Calculated properties

Crystal & Space group & Functional & Calculated minimum direct band gap [eV] & Shear modulus (VRH average) [GPa] & Young's modulus (Voigt–Reuss–Hill average) [GPa] & Stiffness matrix element C11 [GPa] & Stiffness matrix element C12 [GPa] & Stiffness matrix element C44 [GPa] \\
\hline
HfSTe & F-43m & HSE06 & 0.341 & 23.18 & 58.02 & 63.61 & 26.61 & 26.95 \\